Computed values

Calculations on tetragonal Pd5Sn2 (P4/mmm) with HSE06 hybrid DFT yield a volume of the conventional unit cell (Z = 1) of 120.6 Å³. With r2SCAN meta-GGA, we obtain for hexagonal TaZn (P63/mmc) a cell volume V of 65.80 Å³ and a number of atoms in the cell of 4. With r2SCAN meta-GGA, we obtain for tetragonal SrPdGe3 (I4mm) a volume of the conventional unit cell (Z = 2) of 206.8 Å³. With PET-OMAD-S (machine-learned potential), we obtain for rhombohedral PbHgSeTe (R3m) a unit cell volume (hexagonal axes, Z = 3) of 331.6 Å³ and a volume per atom of 27.64 Å³. Calculations on Ca3TeSe2 (P63/mmc) with r2SCAN+rVV10 yield a cell volume V (Z = 2) of 333.7 Å³. With GFN1-xTB (tight binding), we obtain for Pb4STe3 (P4/mmm) a volume of the conventional unit cell (8 atoms) of 228.6 Å³. Calculations on hexagonal ZrNbAl (P63/mmc) with r2SCAN meta-GGA yield a conventional cell volume of 112.0 Å³ and a number of atoms in the cell of 6. With r2SCAN meta-GGA, we obtain for tetragonal HfNbIn2 (P4/mmm) a cell volume of 81.20 Å³, a number of formula units Z of 1 and a volume per atom of 20.30 Å³. With DFT (PBE), we obtain for rhombohedral BaTiF6 (R-3) a unit cell volume (hexagonal axes) of 516.3 Å³ and a number of formula units Z of 3. With PET-OMat-S (machine-learned potential), we obtain for orthorhombic CrMoB2 (Amm2) a cell volume of 75.45 Å³, a number of formula units Z of 2 and a volume per atom of 9.432 Å³. Calculations on HfZr3Ti4Mn4Ru4 (P-43m) with DFT (PBEsol) yield a unit cell volume of 236.7 Å³ and a number of formula units Z of 1. With PET-OMat-S (machine-learned potential), we obtain for orthorhombic PbGe3Se8 (Cmmm) a unit cell volume (24 atoms) of 632.3 Å³. With DFT (PBEsol), we obtain for rhombohedral In5P4Sb (R3m) a unit cell volume (hexagonal axes) of 813.5 Å³ and a number of atoms in the cell of 30. With r2SCAN+rVV10, we obtain for Zr4PdHg (P4/mmm) a unit cell volume of 126.3 Å³ and a number of atoms in the cell of 6. With r2SCAN meta-GGA, we obtain for CaIrSn3 (I4mm) a conventional cell volume (Z = 2) of 251.3 Å³. Calculations on Mo3S5Te (Cm) with BEEF-vdW yield a cell volume (18 atoms) of 373.1 Å³ and a volume per atom of 20.73 Å³. With r2SCAN+rVV10, we obtain for monoclinic W2Te3S (Pm) a unit cell volume of 291.0 Å³ and a number of atoms in the cell of 12. Calculations on hexagonal AlCd2InO5 (P63/mmc) with SevenNet-0 (machine-learned potential) yield a unit cell volume (Z = 2) of 253.4 Å³. Calculations on MgEr2 (I4/mmm) with MACE-MPA-0 (machine-learned potential) yield a cell volume (6 atoms) of 168.4 Å³. With DFT (PBEsol), we obtain for YBCO (Ba2YCu3O7) a volume of the conventional unit cell (13 atoms) of 168.0 Å³. Calculations on rhombohedral BaSnF6 (R-3) with MACE-MPA-0 (machine-learned potential) (remark: doubtful) yield a volume of the unit cell (hexagonal axes, Z = 3) of 593.5 Å³. Calculations on Ti5O8 (Cmc21) with r2SCAN+U yield a unit cell volume (52 atoms) of 624.5 Å³ and a volume per atom of 12.01 Å³. With SevenNet-0 (machine-learned potential), we obtain for monoclinic Y4Cu3AgSn2 (Cm) a unit cell volume of 440.7 Å³, a number of formula units Z of 2 and a volume per atom of 22.04 Å³. With PET-MAD-S 1.6 (machine-learned potential), we obtain for monoclinic Pd3Se4 (C2/m) a unit cell volume of 276.9 Å³ and a number of formula units Z of 2. With WC, we obtain for hexagonal LaAgO2 (P63/mmc) a volume of the unit cell (Z = 2) of 152.6 Å³. With DFT (PBEsol), we obtain for Mo2SnPbO8 (P21) a volume of the conventional unit cell (Z = 2) of 389.4 Å³. With DFT (PBEsol), we obtain for orthorhombic Al5Cd (Pmma) a unit cell volume of 210.4 Å³ and a number of atoms in the cell of 12. With r2SCAN meta-GGA, we obtain for Co5NiCu (R3m) a unit-cell volume (hexagonal axes) of 227.9 Å³, a number of atoms in the cell of 21 and a volume per atom of 10.85 Å³. With HSE06 hybrid DFT, we obtain for Ruddlesden-Popper Sr2HfO4 (I4/mmm) a unit cell volume (14 atoms) of 213.2 Å³. Calculations on beta-V2H (C2/m) with optB88-vdW yield a cell volume V of 57.54 Å³ and a number of atoms in the cell of 6. Calculations on C6H14S2Te (P-1) with r2SCAN+rVV10 yield a unit cell volume of 485.3 Å³, a number of atoms in the cell of 46 and a volume per atom of 10.55 Å³. Calculations on monoclinic BaPd2Te4 (P21/m) with MACE-MPA-0 (machine-learned potential) yield a volume of the unit cell (Z = 2) of 449.3 Å³ and a volume per atom of 32.09 Å³.